Y$_2$O(CN$_2$)$_2$ (#15), at 300 K by DFT-r2SCAN => cubic forces at classical thermal displacements percent of harmonic 15, four phonon percent of heat carrying phonons scattering 6, tunnelling percent of conductivity 8
La$_4$Ga$_2$O$_9$ cuspidine, at 300 K by DFT-r2SCAN => cubic forces at classical thermal displacements percent of harmonic 16, four phonon percent of heat carrying phonons scattering 14, tunnelling percent of conductivity 30
Zn2Mo3O8 (P63mc), at 600 K by r2SCAN+U => cubic forces at classical thermal displacements percent of harmonic 18, four phonon percent of heat carrying phonons scattering 8, tunnelling percent of conductivity 11
La$_2$MgS$_4$ (#62), at 300 K by r2SCAN+rVV10 => cubic forces at classical thermal displacements percent of harmonic 20, four phonon percent of heat carrying phonons scattering 7, tunnelling percent of conductivity 7
Zn$_3$Se$_2$S (#9), at 600 K by DFT-r2SCAN => cubic forces at classical thermal displacements percent of harmonic 30, four phonon percent of heat carrying phonons scattering 23
BaIn$_2$F$_8$ (#12), at 300 K by DFT-r2SCAN => cubic forces at classical thermal displacements percent of harmonic 18, four phonon percent of heat carrying phonons scattering 6, tunnelling percent of conductivity 17
anatase hafnium dioxide, at 300 K by DFT-r2SCAN => cubic forces at classical thermal displacements percent of harmonic 13, four phonon percent of heat carrying phonons scattering 8, tunnelling percent of conductivity 2
AgRu$_2$(P$_2$O$_7$)$_2$ (#2), at 300 K by DFT-r2SCAN => cubic forces at classical thermal displacements percent of harmonic 14, tunnelling percent of conductivity 19
Sr$_2$CoRuO$_6$ (#12), at 600 K by r2SCAN+U => cubic forces at classical thermal displacements percent of harmonic 23, four phonon percent of heat carrying phonons scattering 20, tunnelling percent of conductivity 27
ordered Sr$_{0.75}$Ca$_{0.25}$SnO$_3$ (#6), at 300 K by DFT-r2SCAN => cubic forces at classical thermal displacements percent of harmonic 15, four phonon percent of heat carrying phonons scattering 11, tunnelling percent of conductivity 12
Ag$_2$CdSnTe$_4$ (#121), at 300 K by r2SCAN+rVV10 => cubic forces at classical thermal displacements percent of harmonic 24, four phonon percent of heat carrying phonons scattering 36, tunnelling percent of conductivity 10
AgCu$_2$MnS$_4$ (#121), at 300 K by DFT-r2SCAN => cubic forces at classical thermal displacements percent of harmonic 28, four phonon percent of heat carrying phonons scattering 21, tunnelling percent of conductivity 8
B2S2O9 (C2), at 300 K by r2SCAN+rVV10 => cubic forces at classical thermal displacements percent of harmonic 12, four phonon percent of heat carrying phonons scattering 13, tunnelling percent of conductivity 2
CsCaP$_3$O$_9$ (#62), at 300 K by DFT-r2SCAN => cubic forces at classical thermal displacements percent of harmonic 13
zirconium disulphide (#227), at 300 K by DFT-r2SCAN => cubic forces at classical thermal displacements percent of harmonic 18, four phonon percent of heat carrying phonons scattering 7, tunnelling percent of conductivity 8
CuAl2CrTi2S8 (Cm), at 300 K by DFT-r2SCAN => cubic forces at classical thermal displacements percent of harmonic 18, four phonon percent of heat carrying phonons scattering 5, tunnelling percent of conductivity 2